According to r²SCAN, In4N3P (P3m1) has a unit cell volume (8 atoms) of 142.3 Å³ and a volume per atom of 17.79 Å³.

According to r²SCAN+rVV10, Re₄Se₃Te₅ (Cm) has a unit-cell volume of 563.0 Å³, a number of formula units Z of 2 and a volume per atom of 23.46 Å³.

According to r²SCAN, Cs₂ZnOsC₆N₆ (Fm3̄m) has a volume of the conventional unit cell of 1196 Å³ and a number of atoms in the cell of 64.

According to PET-OMat-S (machine-learned potential), ordered Ca₀.₅Sr₀.₅TiO₃ (Amm2) has a unit cell volume of 243.7 Å³ and a number of atoms in the cell of 20.

At the GGA-PBE level, pyrite-type RhSe₂ shows a unit cell volume (12 atoms) of 225.2 Å³ and a volume per atom of 18.77 Å³.

According to r²SCAN-L, Ag₂LaGeSi (I4mm) has a unit cell volume of 205.1 Å³, a number of formula units Z of 2 and a volume per atom of 20.51 Å³.

According to r²SCAN, the Co-Ag-Cu-Ru compound Co₄Ag₄Cu₃Ru (Cm) has a unit cell volume (Z = 2) of 330.0 Å³ and a volume per atom of 13.75 Å³.

According to PET-MAD-S 1.6 (machine-learned potential), the Ti-Co compound TiCo (P6̄m2) has a unit cell volume (2 atoms) of 26.16 Å³.

At the r²SCAN+rVV10 level, CuGaSnS4 (I-4) shows a unit cell volume (Z = 2) of 301.1 Å³ and a volume per atom of 21.51 Å³.

At the r²SCAN level, Si₂CGe (R3m) shows a volume of the unit cell (hexagonal axes, 24 atoms) of 365.3 Å³ and a volume per atom of 15.22 Å³.

According to r²SCAN+rVV10, the thallium thulium yttrium sulfide Tl₃TmY₂S₆ (C2/m) has a volume of the conventional unit cell (Z = 2) of 611.5 Å³.

According to MACE-MPA-0 (machine-learned potential), scheelite VLuO₄ has a conventional cell volume of 280.6 Å³ and a number of atoms in the cell of 24.

At the r²SCAN level, the tantalum niobium carbide TaNbC₂ (P6₃/mmc) shows a unit cell volume of 89.20 Å³ and a number of formula units Z of 2.

At the r²SCAN level, the La-Ru-Ga compound La₃RuGa (Pnma) shows a conventional cell volume (Z = 4) of 566.6 Å³ and a volume per atom of 28.33 Å³.

At the MEAM (force field) level, the Fe-Co-Ni compound Fe₄CoNi₁₅ (P4/mmm) shows a volume of the conventional unit cell (Z = 1) of 223.6 Å³.

According to r²SCAN+rVV10, AlSiSe (R3̄m) has a unit cell volume (hexagonal axes) of 421.4 Å³ and a number of formula units Z of 6.